* amorphous Hf0.62Si0.38O1.063N0.624: r²SCAN+rVV10 (remark: a learned potential made the glass) phonon entropy Sph (T = 300 K) 2.12 k_B per atom, zero-point vibrational energy 82.6 meV atom⁻¹
* amorphous Ge10Sb11Se79 (at.%): r²SCAN+rVV10 (remark: a learned potential made the glass) phonon entropy Sph (T = 300 K) 5.23 k_B per atom, zero-point vibrational energy 24.9 meV atom⁻¹